DFT results

compound, symmetry, system, method, median free path ℓ of the phonons that carry heat [nm], median heat-carrier speed [km s⁻¹], median heat-carrier lifetime [ps]
Ca2RuSbO6, P2_1/c, for T = 300 K, r2SCAN, 34, 3.5, 8.2
MnSe2O5, Pbcn, at 300 K, r2SCAN+U, 14, 2.0, 7.1
AgCu2PSe4, I-42m, for T = 300 K, r2SCAN, 4.1, 1.4, 2.8
SbTe, P-3m1, at 300 K, r2SCAN+rVV10, 9.5, 1.2, 7.6
KBaB5O9, P2_1/c, for T = 300 K, r2SCAN, 11, 2.1, 5.1
lithium zinc thiophosphate, I-4, for T = 600 K, r2SCAN, 26, 2.5, 8.8
Cs2PdAs2, Cmcm, at 300 K, r2SCAN+rVV10, 8.2, 1.2, 6.3
K3Ho(PO4)2, P21/m, at 300 K, r2SCAN, 12, 2.6, 4.0